Zr3GaO (space group Cmcm)
functional: PBEsol
cell volume (Z = 4): 330.3 Å³

TiTaO4 (space group Pmn21)
functional: PBE
unit-cell volume: 137.6 Å³
number of formula units Z: 2

AgPbCl3 (space group Pm)
functional: r2SCAN
unit cell volume: 162.8 Å³
number of formula units Z: 1
volume per atom: 32.56 Å³

Ga4AlB3N4As4 (space group P3m1)
functional: PET-OMat-S (machine-learned potential)
volume of the unit cell (16 atoms): 226.0 Å³
volume per atom: 14.13 Å³

Zn2HgBiI3 (space group Pm)
functional: r2SCAN+SOC
cell volume: 277.9 Å³
number of formula units Z: 1

RbAgLa2Se4 (space group R-3m)
functional: r2SCAN+rVV10
unit cell volume (hexagonal axes): 709.0 Å³
number of atoms in the cell: 24

Cu3MoO6 (space group P-1)
functional: r2SCAN
unit cell volume: 234.4 Å³
number of formula units Z: 2
volume per atom: 11.72 Å³

TaFeIrPt (space group Pmmm)
functional: r2SCAN
unit-cell volume: 58.24 Å³
number of formula units Z: 1

IrO2 (space group P42/mnm)
functional: r2SCAN
conventional cell volume: 64.55 Å³
number of atoms in the cell: 6

HfTi2TaN4 (space group P-6m2)
functional: r2SCAN
unit-cell volume (Z = 2): 165.8 Å³

Ga4AsSe3 (space group I4/mmm)
functional: r2SCAN+rVV10
cell volume: 314.7 Å³
number of atoms in the cell: 16

LaLiOS (space group P4/nmm)
functional: PBE
unit cell volume (Z = 2): 142.2 Å³